First-principles data

## Ba1 Mg2 Zn1 (#160)
DFT-r2SCAN results
density: 3.326 g/cm³
mean distance to the nearest neighbour: 3.015 Å
lattice constant a: 4.853 Å
lattice constant c: 18.45 Å
mean distance from the Zn site to its 7 nearest neighbours: 2.972 Å